Calculated properties

Ca₃B₂O₆ [R3̄c, #167] by r2SCANh => net magnetic moment μ 0.0 Bohr magnetons per atom
Au₂Mn [Pnma, #62] by DFT-r2SCAN => net magnetic moment μ 0.0 Bohr magnetons per atom [lab value: Au2Mn (tetragonal, I4/mmm): saturation moment per atom = 1.13 μB (in a saturating field, field-induced ferromagnetic state, fields up to 300 kOe, pulsed-field magnetization)]